DFT results

compound & space group & method & result \\
\hline
Tl4SnI6 & P4/mnc, no. 128 & r2SCAN+rVV10 & unit cell volume (Z = 2) 842.6 Å³ \\
rhombohedral boron carbide & - & r2SCAN, at 300 K with vibrations & unit cell volume (hexagonal axes) 336.1 Å³; number of atoms in the cell 45 \\
CrHf3N5 & Cmc21, no. 36 & r²SCAN & volume of the conventional unit cell 405.7 Å³; number of atoms in the cell 36 \\
Fr3BeH5 & I4/mcm, no. 140 & r²SCAN & unit cell volume (36 atoms) 829.8 Å³; volume per atom 23.05 Å³ \\